Simulation summary

When Tc$_3$Ni (Pm-3m, cubic) is calculated with MACE-MPA-0 (machine-learned potential), the volume of the conventional unit cell is 54.02 Å³, the number of atoms in the cell is 4 and the volume per atom is 13.51 Å³. When Cu$_2$CdO$_4$ (Fd-3m, cubic) is calculated with r2SCAN+rVV10, the volume of the unit cell is 623.3 Å³, the number of atoms in the cell is 56 and the volume per atom is 11.13 Å³. We ran PET-OMat-S (machine-learned potential) on Mn5Al (P4/mmm) and found that its conventional cell volume is 70.15 Å³ and its number of formula units Z is 1. We ran r²SCAN on μ-Nb6Co7 (R-3m) and found that its unit cell volume (hexagonal axes, Z = 3) is 540.6 Å³. When NbRhCuIn (F-43m, cubic) is calculated with r²SCAN, the conventional cell volume is 252.5 Å³ and the number of atoms in the cell is 16. We ran GFN1-xTB (tight binding) on GeSn7 (P-43m) and found that its cell volume is 261.2 Å³, its number of formula units Z is 1 and its volume per atom is 32.66 Å³. We ran r2SCAN+rVV10 on Sr5RhCl5 (C2/m) and found that its conventional cell volume is 704.0 Å³, its number of atoms in the cell is 22 and its volume per atom is 32.00 Å³. We ran r²SCAN on La$_3$Co$_4$Ge$_2$Si$_2$ (Immm, orthorhombic) and found that its unit cell volume is 416.9 Å³ and its number of formula units Z is 2.